Calculated properties

Crystal; Symmetry; Functional; Remark; Surface ionisation energy (IE) of the most stable crystal face calculated with HSE06 [eV]; E_vac − EC (HSE06) [eV]
(0001)-oriented Rb2K4SeS2 surface; P-3m1; HSE06, as a correction to r2SCAN; about 0.4 eV more on a face of like energy; 3.36; 0.36